{"formula": "Ba-Ga-Sn compound BaGaSn2", "sg": "#11", "xc": "DFT-r2SCAN", "elastic constant (C46) [GPa]": -8.1}
{"formula": "Cu1 O7 S2", "sg": "#2", "xc": "DFT-r2SCAN", "elastic constant (C24) [GPa]": -8.3, "elastic constant (C25) [GPa]": -1.0, "elastic constant (C26) [GPa]": 8.4, "elastic constant (C34) [GPa]": -7.2, "elastic constant (C35) [GPa]": -24.7, "elastic constant (C36) [GPa]": 6.7}
{"formula": "Sc-Hf-Fe compound ScHf2Fe", "sg": "#63", "xc": "DFT-r2SCAN", "elastic constant (C11) [GPa]": 138, "elastic constant (C12) [GPa]": 57.4, "elastic constant (C13) [GPa]": 81.2, "elastic constant (C22) [GPa]": 148, "elastic constant (C23) [GPa]": 78.5, "elastic constant (C33) [GPa]": 128}
{"formula": "Cu5Al4", "sg": "I4/mmm", "xc": "DFT-r2SCAN", "elastic constant (C11) [GPa]": 200, "elastic constant (C12) [GPa]": 95.6, "elastic constant (C13) [GPa]": 102, "elastic constant (C33) [GPa]": 197, "elastic constant (C44) [GPa]": 60.9, "elastic constant (C66) [GPa]": 38.1}
{"formula": "strontium yttrium chromium nitride (SrY2CrN4)", "sg": "#63", "xc": "DFT-r2SCAN", "elastic constant (C44) [GPa]": 52.0, "elastic constant (C55) [GPa]": 88.4, "elastic constant (C66) [GPa]": 74.4}
{"formula": "tungsten ruthenium boride (WRuB)", "sg": "#12", "xc": "DFT-r2SCAN", "elastic constant (C11) [GPa]": 483, "elastic constant (C12) [GPa]": 269, "elastic constant (C13) [GPa]": 303, "elastic constant (C22) [GPa]": 550, "elastic constant (C23) [GPa]": 211, "elastic constant (C33) [GPa]": 450}
{"formula": "B6 Cu9 O22 Ti2", "sg": "#2", "xc": "DFT-r2SCAN", "elastic constant (C24) [GPa]": -7.3, "elastic constant (C25) [GPa]": 34.8, "elastic constant (C26) [GPa]": 9.7, "elastic constant (C34) [GPa]": 3.4, "elastic constant (C35) [GPa]": 89.3, "elastic constant (C36) [GPa]": 5.3}
{"formula": "titanium sulfide (TiS)", "sg": "#109", "xc": "DFT-r2SCAN", "elastic constant (C11) [GPa]": 302, "elastic constant (C12) [GPa]": 88.3, "elastic constant (C13) [GPa]": 80.1, "elastic constant (C33) [GPa]": 257, "elastic constant (C44) [GPa]": 102, "elastic constant (C66) [GPa]": 146}
{"formula": "yttrium gold silicide (Y2Au3Si2)", "sg": "#12", "xc": "DFT-r2SCAN", "elastic constant (C44) [GPa]": 43.5, "elastic constant (C55) [GPa]": 43.2, "elastic constant (C66) [GPa]": 59.6, "elastic constant (C15) [GPa]": 2.5, "elastic constant (C25) [GPa]": -1.3, "elastic constant (C35) [GPa]": -0.6}
{"formula": "Cd5ZnO6", "sg": "C2/m", "xc": "DFT-r2SCAN", "elastic constant (C46) [GPa]": -3.4}
{"formula": "Cu-Al compound CuAl", "sg": "#51", "xc": "DFT-r2SCAN", "elastic constant (C11) [GPa]": 191, "elastic constant (C12) [GPa]": 111, "elastic constant (C13) [GPa]": 87.7, "elastic constant (C22) [GPa]": 229, "elastic constant (C23) [GPa]": 84.3, "elastic constant (C33) [GPa]": 218}
{"formula": "tungsten manganese boride (WMn2B4)", "sg": "#71", "xc": "DFT-r2SCAN", "elastic constant (C11) [GPa]": 600, "elastic constant (C12) [GPa]": 153, "elastic constant (C13) [GPa]": 130, "elastic constant (C22) [GPa]": 491, "elastic constant (C23) [GPa]": 128, "elastic constant (C33) [GPa]": 556}
{"formula": "C14H12CoN4", "sg": "C2/c", "xc": "r2SCAN+rVV10", "elastic constant (C46) [GPa]": -0.6}
{"formula": "iridium fluoride (IrF3)", "sg": "#167", "xc": "DFT-r2SCAN", "elastic constant (C11) [GPa]": 101, "elastic constant (C12) [GPa]": 36.9, "elastic constant (C13) [GPa]": 59.3, "elastic constant (C33) [GPa]": 97.3, "elastic constant (C44) [GPa]": 53.8, "elastic constant (C14) [GPa]": -26.0}
{"formula": "yttrium bromide (YBr3)", "sg": "#148", "xc": "r2SCAN+rVV10", "elastic constant (C15) [GPa]": -1.1}
{"formula": "rhodium nickel germanide (Rh2NiGe)", "sg": "#225", "xc": "DFT-r2SCAN", "elastic constant (C11) [GPa]": 281, "elastic constant (C12) [GPa]": 194, "elastic constant (C44) [GPa]": 101}